Simulation summary

Formula; Space group; Method; Result
tetragonal ZrMg2; I4/mmm; r2SCAN meta-GGA; "cell volume V 133.6 Å³; number of atoms in the cell 6"
cubic SnTiBa2O6; Fm-3m; rigid-ion Morse (force field); "cell volume V 536.0 Å³; number of formula units Z 4"